Simulation summary

With DFT (PBEsol), we obtain for V4InC2As (P-6m2) a unit cell volume (Z = 1) of 97.96 Å³.

Calculations on SnAg (Pm-3m) with DFT (PBEsol) yield a cell volume V of 42.52 Å³ and a number of formula units Z of 1.

With Stillinger-Weber (force field), we obtain for ZnHg3Se2Te2 (P3m1) a cell volume V of 236.0 Å³ and a number of formula units Z of 1.

With DFT (PBEsol), we obtain for In4Cl3Br (P4/mmm) a unit cell volume (8 atoms) of 213.9 Å³.

With DFT (PBEsol), we obtain for B2 InRh a unit cell volume (Z = 1) of 32.47 Å³.

With PET-OMAD-S (machine-learned potential), we obtain for Ga7InP5As3 (Cm) a volume of the conventional unit cell of 694.3 Å³, a number of formula units Z of 2 and a volume per atom of 21.70 Å³.

Calculations on SnPtSe (P213) with DFT (r2SCAN) yield a conventional cell volume (Z = 4) of 252.4 Å³ and a volume per atom of 21.03 Å³.

Calculations on Cr2ScGe2 (I4/mmm) with PET-OMat-S (machine-learned potential) yield a unit cell volume (10 atoms) of 158.9 Å³.

Calculations on O2BrF (Cc) with SevenNet-l3i5+D3(BJ) (machine-learned potential) yield a unit cell volume of 259.6 Å³ and a number of atoms in the cell of 16.

With r2SCAN+D3(BJ), we obtain for arsenious oxide (P21) a unit cell volume of 321.7 Å³ and a number of atoms in the cell of 20.

With DFT (r2SCAN), we obtain for Cu2Nb (Immm) a unit cell volume of 82.47 Å³ and a number of atoms in the cell of 6.

Calculations on InAs (P42/mnm) with PET-OMat-S+D3(BJ) (machine-learned potential) yield a cell volume (Z = 4) of 241.8 Å³ and a volume per atom of 30.22 Å³.

Calculations on Ga3CuIr4 (I4/mmm) with DFT (r2SCAN) yield a volume of the unit cell (Z = 2) of 216.6 Å³ and a volume per atom of 13.54 Å³.

Calculations on Sn2MgSb2 (C2) with DFT (r2SCAN) yield a unit-cell volume (Z = 12) of 2093 Å³.

Calculations on AlReZr (Cmcm) with DFT (PBE) yield a unit-cell volume (24 atoms) of 414.7 Å³.

With PET-OMAD-S (machine-learned potential), we obtain for NbTaAl10 (R-3) a unit cell volume (hexagonal axes) of 572.4 Å³ and a number of formula units Z of 3.